DFT results

VCrB2 (space group Amm2), at 10 GPa / HSE12s / N(E) within ~0.2 eV of E$_{F}$ 0.314 states/eV per atom / avg. Fermi velocity v$_{F}$ 5.216 10⁵ m/s